Computed values

At the r2SCAN meta-GGA level, orthorhombic W₂RhPt₅ (space group #38) shows a reflectivity for light of wavelength 450 nm of 61 %, a reflectivity for light of wavelength 550 nm of 58 %, a reflectivity for light of wavelength 633 nm of 60 % and a reflectivity for light of wavelength 650 nm of 61 %.